Calculated properties

iron monoboride (FeB) (Cmcm) was studied in PBEsol, where its magnetic moment equals 1.15 μB per formula unit.